DFT results

## MgZn2WO6 (R3)
r2SCAN results
volume of the conventional unit cell (hexagonal axes, Z = 3): 319.3 Å³
volume per atom: 10.64 Å³

## Au3Cu (Cmmm)
EAM (force field) results
volume of the conventional unit cell (8 atoms): 125.7 Å³

## monoclinic Au1 Cu1 F4 (C2/m, #12)
r2SCAN+rVV10 results
unit cell volume (Z = 2): 157.9 Å³

## triclinic Ir1 Li3 O4 (P-1, #2)
r2SCAN results
volume of the conventional unit cell: 144.0 Å³
number of formula units Z: 2

## monoclinic Co1 Cu1 Pt1 Ti1 (P21/m, #11)
PBEsol results
cell volume: 102.4 Å³
number of atoms in the cell: 8

## triclinic Li7 Nb12 O24 (P-1, #2)
r2SCAN results
unit-cell volume: 468.3 Å³
number of formula units Z: 1

## orthorhombic Cs1 Se3 Y1 Zn1 (Cmcm, #63)
r2SCAN results
unit cell volume: 734.9 Å³
number of formula units Z: 4
volume per atom: 30.62 Å³

## tetragonal Ag1 Cu2 Ir1 (P4/mmm, #123)
r2SCAN+SOC results
unit cell volume: 54.00 Å³
number of formula units Z: 1